DFT results

Q: What does LAK give for Si₃GeSn₂ (Cm, monoclinic)?
A: The cell volume V is 310.1 Å³ and the number of formula units Z is 2.

Q: What does PET-MAD-S 1.6 (machine-learned potential) give for CaTiF6 (Fm-3m)?
A: The unit cell volume is 559.4 Å³ and the number of atoms in the cell is 32.